DFT results

1. NiScAlO4 in Imma, neutral O vacancy, site 8h at 0 0.0 0.75, O-rich: r2SCAN+U variation of the total magnetic moment 0.0 μ_B
2. ZnNb6S8 in P-3: r²SCAN absorption cross section per particle volume (C_abs/V) for a small sphere immersed in water, 400 to 700 nm 13 μm²/μm³, absorption cross section per particle volume (C_abs/V) for a small sphere immersed in water, 700 to 1350 nm 4.3 μm²/μm³
3. tetragonal Bi2ZnO6 in P4_2/mnm: r²SCAN B/G 2.47, longitudinal wave speed c_L 5.22 km s⁻¹, shear-wave speed c_s 2.68 km s⁻¹, Debye velocity 3.00 km s⁻¹, Debye characteristic temperature 382 K, glass limit of κ_lat 1.1 W m-1 K-1
4. tetragonal MgMnAu2 in P4/mmm: r²SCAN absorption cross section per particle volume (C_abs/V) for a small sphere immersed in water, 400 to 700 nm 24 μm²/μm³, absorption cross section per particle volume (C_abs/V) for a small sphere immersed in water, 700 to 1350 nm 3.2 μm²/μm³
5. monoclinic LiSrB3S6 in Cc: r²SCAN (remark: signs depend on the cell's orientation) d12 (SHG) 4.53 pm/V, d11 (SHG) -3.60 pm/V, d32 (SHG) -1.35 pm/V, d33 (SHG) 1.32 pm/V, d31 (SHG) 0.84 pm/V, d13 (SHG) 0.31 pm/V
6. cubic CaAg4Bi in F-43m: r²SCAN compression modulus 72 GPa
7. tetragonal Sc2Ni2Sn in P4/mbm, neutral Ni vacancy defect, in the nickel-rich limit: r²SCAN formation enthalpy 0.69 eV
8. tetragonal Mg2Hg in P4/nmm: r²SCAN formation energy from the elements -0.17 eV atom⁻¹; vs expt.: Mg2Hg (phase not stated): formation enthalpy -79.9 kJ/mol, or -0.276 eV/atom (298 K, Knudsen effusion mass spectrometry)
9. cubic TiPtCuAl in F-43m: r²SCAN average DOS within approximately ±0.2 eV of the Fermi level 0.357 states/eV per atom, average Fermi velocity 2.719 10⁵ m/s, VRH shear modulus G 47.83 GPa, isotropic Young's modulus in the Voigt–Reuss–Hill (VRH) scheme 131.8 GPa, elastic constant C11 200.5 GPa, elastic constant C12 169.9 GPa
10. monoclinic NiPt5Cu4Ga2 in C2/m: r²SCAN shortest center-to-vertex distance in the Ni coordination polyhedron 2.631 angstrom, distance from Ni to its farthest first-shell neighbor 2.707 angstrom
11. monoclinic Zr5TaC6 in C2/m: r²SCAN real part of the relative permittivity at 633 nm 6.9, Im(ε) at 633 nm 14
12. Cmce Ga(100) on Fm-3m Xe(111): r2SCAN+rVV10 with HSE06 band edges (remark: this method failed a lab check: a barrier's change between two metals on one substrate) barrier height Φ_Bn 3.19 eV, barrier height Φ_Bp 3.78 eV
13. hexagonal Ca2Ni3Ga in P6_3/mmc: r²SCAN second-order elastic constant C11 152 GPa, second-order elastic constant C12 52.4 GPa, second-order elastic constant C13 61.2 GPa, second-order elastic constant C33 153 GPa, second-order elastic constant C44 27.2 GPa
14. CaGeTe2 in P4/mmm: r2SCAN+rVV10 CBM effective mass 0.12 mₑ
15. tetragonal Nb2Ru5ZnB2 in P4/mbm: r²SCAN average interband contribution to Im(ε) in the 800–2500 nm range 24
16. ilmenite NiTiO3 in R-3, -0.5% uniaxial strain along [0001]: r²SCAN (remark: not the ground state) minimum optical phonon frequency ω_min at the Γ point (imaginary modes negative) 196.0 cm⁻¹